| Formula | Space group | Functional | Unit cell volume [Å³] | Number of atoms in the cell |
|---|---|---|---|---|
| Ni4Cu4Zn | I4/mmm | PET-OMat-S (machine-learned potential) | 205.9 | 18 |